Calculated properties

CuS (C2/m, No. 12); PBEsol+DMFT; linear specific heat coefficient γ: 1.736 mJ/(mol K²)
Sc$_{2}$CuO$_{4}$ (I4/mmm, No. 139); PBEsol+DMFT; linear specific heat coefficient γ: 3.521 mJ/(mol K²)
Zr$_{4}$VN$_{4}$ (I4/m, No. 87); PBEsol+DMFT; linear specific heat coefficient γ: 13.986 mJ/(mol K²)
HfMo$_{4}$Se$_{10}$ (P$\bar{3}$m1, No. 164), constrained to the HfSn$_{4}$Se$_{10}$ lattice; PBEsol+DMFT; linear specific heat coefficient γ: 69.91 mJ/(mol K²)